RbKVSeS2 (C2/m); r2SCAN+rVV10; EFG tensor eigenvalue Vzz for Se: -3.70 ×10²¹ V/m²; selenium electric field gradient (EFG) asymmetry parameter: 0.31
Cs2PtBr4Cl2 (I4/mmm, No. 139); r2SCAN+rVV10; EFG tensor eigenvalue Vzz for Cs: -0.90 ×10²¹ V/m²; cesium electric field gradient (EFG) asymmetry parameter: 0.00; magnitude of CQ(Cs): 0.075 MHz; frequency of the uppermost Cs NQR line: 0.016 MHz; EFG tensor eigenvalue Vzz for Br: 57.3 ×10²¹ V/m²; bromine electric field gradient (EFG) asymmetry parameter: 0.02
C12H12Br2CdN2O2 (P-1, No. 2); r2SCAN+rVV10; EFG tensor eigenvalue Vzz for N: -4.95 ×10²¹ V/m²; nitrogen electric field gradient (EFG) asymmetry parameter: 0.85; magnitude of CQ(N): 2.44 MHz; frequency of the uppermost N NQR line: 2.35 MHz; EFG tensor eigenvalue Vzz for Cd: -3.06 ×10²¹ V/m²; cadmium electric field gradient (EFG) asymmetry parameter: 0.50
Y5Fe2Cu (I4/mcm, No. 140); DFT (r2SCAN); EFG tensor eigenvalue Vzz for Fe: 2.59 ×10²¹ V/m²; iron electric field gradient (EFG) asymmetry parameter: 0.51; EFG tensor eigenvalue Vzz for Cu: -0.07 ×10²¹ V/m²; copper electric field gradient (EFG) asymmetry parameter: 0.00; magnitude of CQ(Cu): 0.383 MHz; frequency of the uppermost Cu NQR line: 0.192 MHz
Ca3Al2 (P42/mnm, No. 136); DFT (r2SCAN); EFG tensor eigenvalue Vzz for Al: -0.89 ×10²¹ V/m²; aluminum electric field gradient (EFG) asymmetry parameter: 0.70; magnitude of CQ(Al): 3.17 MHz; frequency of the uppermost Al NQR line: 0.882 MHz
Nb8Mo (I4/mmm, No. 139); DFT (r2SCAN); EFG tensor eigenvalue Vzz for Mo: 0.14 ×10²¹ V/m²; molybdenum electric field gradient (EFG) asymmetry parameter: 0.00; magnitude of CQ(Mo): 0.075 MHz; frequency of the uppermost Mo NQR line: 0.023 MHz
K2InPuO6 (Fm-3m, No. 225); r2SCAN+U; EFG tensor eigenvalue Vzz for K: 0.00 ×10²¹ V/m²; EFG tensor eigenvalue Vzz for In: 0.048 ×10²¹ V/m²; indium electric field gradient (EFG) asymmetry parameter: 0.00; magnitude of CQ(In): 0.895 MHz; frequency of the uppermost In NQR line: 0.149 MHz; EFG tensor eigenvalue Vzz for O: 8.18 ×10²¹ V/m²
RhSnS4 (C2/m, No. 12); r2SCAN+rVV10; EFG tensor eigenvalue Vzz for Rh: -5.38 ×10²¹ V/m²; rhodium electric field gradient (EFG) asymmetry parameter: 0.02; EFG tensor eigenvalue Vzz for Sn: -5.84 ×10²¹ V/m²; tin electric field gradient (EFG) asymmetry parameter: 0.94
CH3CeO7S (P41, No. 76); r2SCAN+U; EFG tensor eigenvalue Vzz for C: 4.44 ×10²¹ V/m²; carbon electric field gradient (EFG) asymmetry parameter: 0.55; EFG tensor eigenvalue Vzz for S: 0.77 ×10²¹ V/m²; sulfur electric field gradient (EFG) asymmetry parameter: 0.72; magnitude of CQ(S): 1.30 MHz; frequency of the uppermost S NQR line: 0.703 MHz
La2Fe2Ga2C (C2/m); DFT (r2SCAN); EFG tensor eigenvalue Vzz for Ga: 7.25 ×10²¹ V/m²; gallium electric field gradient (EFG) asymmetry parameter: 0.93; magnitude of CQ(Ga): 30.0 MHz; frequency of the uppermost Ga NQR line: 17.0 MHz; EFG tensor eigenvalue Vzz for C: -2.53 ×10²¹ V/m²; carbon electric field gradient (EFG) asymmetry parameter: 0.21
Tb2SnS5 (Pbam); DFT (r2SCAN); EFG tensor eigenvalue Vzz for Sn: 3.13 ×10²¹ V/m²; tin electric field gradient (EFG) asymmetry parameter: 0.68
Cs2NiAtO6 (C2/m, No. 12); r2SCAN+U; EFG tensor eigenvalue Vzz for Cs: 6.17 ×10²¹ V/m²; cesium electric field gradient (EFG) asymmetry parameter: 0.17; magnitude of CQ(Cs): 0.512 MHz; frequency of the uppermost Cs NQR line: 0.109 MHz; EFG tensor eigenvalue Vzz for Ni: -4.09 ×10²¹ V/m²; nickel electric field gradient (EFG) asymmetry parameter: 0.81
SrCu2P4 (Fddd); DFT (r2SCAN); EFG tensor eigenvalue Vzz for Sr: 6.00 ×10²¹ V/m²; strontium electric field gradient (EFG) asymmetry parameter: 0.32; magnitude of CQ(Sr): 44.3 MHz; frequency of the uppermost Sr NQR line: 7.32 MHz; EFG tensor eigenvalue Vzz for Cu: 1.65 ×10²¹ V/m²; copper electric field gradient (EFG) asymmetry parameter: 0.81
Mg2Ru5SnSi2 (P4/mbm, No. 127); DFT (r2SCAN); EFG tensor eigenvalue Vzz for Si: 0.95 ×10²¹ V/m²; silicon electric field gradient (EFG) asymmetry parameter: 0.44
InZrSe2 (P-3m1); r2SCAN+rVV10; EFG tensor eigenvalue Vzz for In: 3.84 ×10²¹ V/m²; indium electric field gradient (EFG) asymmetry parameter: 0.00; magnitude of CQ(In): 71.6 MHz; frequency of the uppermost In NQR line: 11.9 MHz; EFG tensor eigenvalue Vzz for Zr: -2.49 ×10²¹ V/m²; zirconium electric field gradient (EFG) asymmetry parameter: 0.00
PbMgBr4 (P2/m); r2SCAN+rVV10; EFG tensor eigenvalue Vzz for Pb: -8.23 ×10²¹ V/m²; lead electric field gradient (EFG) asymmetry parameter: 0.68; EFG tensor eigenvalue Vzz for Mg: 0.27 ×10²¹ V/m²; magnesium electric field gradient (EFG) asymmetry parameter: 0.31; magnitude of CQ(Mg): 1.30 MHz; frequency of the uppermost Mg NQR line: 0.382 MHz